DFT results

Compound, Space group, Case, Theory, Result
orthorhombic tridymite (silicon(IV) oxide), C222_1, at 4.5 GPa, DFT-PBEsol, minimum optical phonon frequency ω_min at the Γ point (imaginary modes negative) 56.01 cm⁻¹
intermetallic FeRu3Al4, I4/mmm, -, DFT-r2SCAN, resistivity–mean free path product along the worst axis 14.5 ×10⁻¹⁶ Ω m²